Calculated properties

## KHC3O2 in P2_1/c, for T = 300 K
DFT-r2SCAN results
cubic forces at classical thermal displacements percent of harmonic: 13

## SrSc2Si3O10 in P2_1/m, for T = 300 K
DFT-r2SCAN results
cubic forces at classical thermal displacements percent of harmonic: 14
four phonon percent of heat carrying phonons scattering: 7
tunnelling percent of conductivity: 9

## HfZrON2 in I4mm, for T = 600 K
DFT-r2SCAN results
cubic forces at classical thermal displacements percent of harmonic: 18
four phonon percent of heat carrying phonons scattering: 18
tunnelling percent of conductivity: 4

## BaHCl in P4/nmm, at 300 K
DFT-r2SCAN results
cubic forces at classical thermal displacements percent of harmonic: 21
four phonon percent of heat carrying phonons scattering: 11
tunnelling percent of conductivity: 3

## TlSmW2O8 in C2/c, for T = 600 K
DFT-r2SCAN results
cubic forces at classical thermal displacements percent of harmonic: 20
four phonon percent of heat carrying phonons scattering: 17
tunnelling percent of conductivity: 39

## NaLi2Ba3H9 in P-3m1, for T = 300 K
DFT-r2SCAN results
cubic forces at classical thermal displacements percent of harmonic: 18
four phonon percent of heat carrying phonons scattering: 9
tunnelling percent of conductivity: 8

## cadmium silicon diphosphide chalcopyrite, for T = 300 K
DFT-r2SCAN results
cubic forces at classical thermal displacements percent of harmonic: 17
four phonon percent of heat carrying phonons scattering: 11
tunnelling percent of conductivity: 1

## Sr3P14 in P2_1/c, for T = 300 K
DFT-r2SCAN results
cubic forces at classical thermal displacements percent of harmonic: 17
four phonon percent of heat carrying phonons scattering: 13
tunnelling percent of conductivity: 30

## Na2CoSe2 in Ibam, for T = 300 K
DFT-r2SCAN results
cubic forces at classical thermal displacements percent of harmonic: 27
four phonon percent of heat carrying phonons scattering: 17
tunnelling percent of conductivity: 10

## MnPO4 in C2/c, at 300 K
r²SCAN+U results
cubic forces at classical thermal displacements percent of harmonic: 13
four phonon percent of heat carrying phonons scattering: 12
tunnelling percent of conductivity: 4

## half-Heusler TaRhSn, for T = 300 K
DFT-r2SCAN results
cubic forces at classical thermal displacements percent of harmonic: 12
four phonon percent of heat carrying phonons scattering: 3
tunnelling percent of conductivity: 0.00

## Sr2ZnS3 in Pnma, for T = 600 K
DFT-r2SCAN results
cubic forces at classical thermal displacements percent of harmonic: 29
four phonon percent of heat carrying phonons scattering: 13
tunnelling percent of conductivity: 23

## CaFe3O5 in Cmcm, for T = 300 K
r²SCAN+U results
cubic forces at classical thermal displacements percent of harmonic: 16
four phonon percent of heat carrying phonons scattering: 9
tunnelling percent of conductivity: 10

## BaRhF5 in P2_12_12_1, for T = 600 K
DFT-r2SCAN results
cubic forces at classical thermal displacements percent of harmonic: 27
four phonon percent of heat carrying phonons scattering: 20
tunnelling percent of conductivity: 47

## YAuGeS3 in Pnma, for T = 300 K
DFT-r2SCAN results
cubic forces at classical thermal displacements percent of harmonic: 21
four phonon percent of heat carrying phonons scattering: 24
tunnelling percent of conductivity: 36

## CuPt-ordered GaAs0.5P0.5, for T = 300 K
DFT-r2SCAN results
cubic forces at classical thermal displacements percent of harmonic: 15
four phonon percent of heat carrying phonons scattering: 8
tunnelling percent of conductivity: 0.00